crystal, space group, system, functional, remark, result
Y4Ni3Ru, "P4/mmm, #123", -, r²SCAN, -, "electrons per atom (filled shells, Y 4d) 2.2; band centre from the Fermi level (filled shells, Y 4d) -2.14 eV; electrons per atom (filled shells, Ni 3d) 8.9; band centre from the Fermi level (filled shells, Ni 3d) -1.77 eV; electrons per atom (filled shells, Ru 4d) 7.5; band centre from the Fermi level (filled shells, Ru 4d) -1.76 eV"
Mg3HgO4, "C2/m, #12", -, r²SCAN, -, lowest optical phonon at the zone centre (negative if imaginary) 87.21 cm⁻¹; mean lattice thermal conductivity at 300 K 3.912 W/(m K); mean lattice thermal conductivity at 300 K with a single isotope of each element 3.943 W/(m K)
HfTi2Rh, P4/mmm, -, r²SCAN, -, states at Fermi level with spin-orbit coupling 1.05 per eV per atom; cohesive energy with spin-orbit coupling 5.57 eV/atom
Th2NAsO, P3m1, +0.5% biaxial strain in the (0001) plane, GGA-PBEsol, without LO-TO splitting, highest zone-center phonon 486 cm-1